Computed values

In experiments on undoped CdAs2 (I4122), the band gap is 1.0 eV (approximate value, crystalline). Calculations on rhenium substituting for cadmium (ReCd) in tetragonal CdAs2 (I4_122) (1 in 8) with hybrid DFT (HSE06) (remark: doubtful: a hybrid seldom loses a moment, so this one has probably kept a false state from its start) yield a calculated widest DOS gap near the Fermi level EF of 0.608 eV, a calculated energy separation between the highest filled and lowest empty states of 0.000 eV, a total magnetic moment per cell of 0.000 Bohr magnetons and a highest spin moment of any atom of 0.000 Bohr magnetons.

Calculations on a neutral O vacancy (site 1 of 4) in AlSeO4F (P-1) (28-atom cell) with HISS yield a calculated widest DOS gap near the Fermi level EF of 5.905 eV and a calculated energy separation between the highest filled and lowest empty states of 5.905 eV.